Q: What does LDA (VWN) give for Ta2ReS4Se2 (P3m1)?
A: The total magnetic moment per formula unit is 0.21 μB.

Q: What does r2SCAN give for monoclinic SrAcVTcO6 (C2/m)?
A: The total magnetic moment per formula unit is 0.00 μB.

Q: What does r2SCAN give for orthorhombic KCaReO5 (Cmcm)?
A: The total magnetic moment per formula unit is 0.00 μB.

Task: estimate the PBEsol result for Mg2P (Fm-3m).
Answer: total magnetic moment per formula unit 0.00 μB